Computed values

LaZn2AsN (Cmcm) by r²SCAN => conventional cell volume (Z = 4) 342.0 Å³
iridium platinum germanide (IrPt3Ge4) (P2_1/m) by r²SCAN => conventional cell volume 258.1 Å³, number of atoms in the cell 16, volume per atom 16.13 Å³
WNbS2Se2 (P-6m2) by GFN1-xTB (tight binding) => conventional cell volume (6 atoms) 104.3 Å³
strontium nickel silicide (SrNiSi2) (R3m) by mBEEF => conventional cell volume (hexagonal axes) 231.3 Å³, number of formula units Z 3, volume per atom 19.27 Å³
intermetallic Mg2TlGa (F-43m) by PET-MAD-S 1.6 (machine-learned potential) => conventional cell volume 365.2 Å³, number of formula units Z 4, volume per atom 22.82 Å³
sodium thallium cerium bromide (Na2TlCeBr6) (R3) by r2SCAN+U => conventional cell volume (hexagonal axes, Z = 3) 1038 Å³
1T-hafnium(IV) selenide (P-3m1) by rev-vdW-DF2 => conventional cell volume 74.48 Å³, number of atoms in the cell 3
Ti4SiC2 (Cmcm) by r²SCAN => conventional cell volume 355.6 Å³, number of formula units Z 4
Al2CuSbTe2 (I-4m2) by r2SCAN+rVV10 => conventional cell volume (12 atoms) 333.0 Å³
intermetallic Sc4ZrAu (P4/mmm) by r2SCAN+SOC => conventional cell volume (Z = 1) 137.9 Å³
intermetallic TaWMoAl (F-43m) by PBEsol => conventional cell volume 252.5 Å³, number of atoms in the cell 16
lithium cadmium nitride (Li4CdN2) (Immm) by r²SCAN => conventional cell volume (14 atoms) 198.4 Å³